DFT results

Cr2IrAu5 [I4/mmm]
functional: MACE-MPA-0 (machine-learned potential)
unit-cell volume (16 atoms): 269.1 Å³
volume per atom: 16.82 Å³

MgZn2O3 [Cm]
functional: DFT (PBEsol)
unit-cell volume: 284.4 Å³
number of formula units Z: 4